{"formula": "B2 MgAu", "sg": "Pm-3m, cubic", "xc": "DFT-PBEsol", "unit-cell volume (Z = 1) [Å³]": 34.61, "volume per atom [Å³]": 17.30}
{"formula": "Hf2ZrSe6", "sg": "R-3, rhombohedral", "xc": "rVV10", "unit-cell volume (hexagonal axes, 27 atoms) [Å³]": 698.1, "volume per atom [Å³]": 25.86}
{"formula": "ScMgPdAg", "sg": "F-43m, cubic", "xc": "DFT (r2SCAN)", "unit-cell volume (16 atoms) [Å³]": 285.4}
{"formula": "LiPbF3", "sg": "R-3c, rhombohedral", "xc": "r²SCAN+rVV10", "unit-cell volume (hexagonal axes, 30 atoms) [Å³]": 348.3}